DFT results

AuSbTe (space group C2/c, monoclinic) was studied in r2SCAN+rVV10, where its atomic volume equals 27.3 Å3/atom.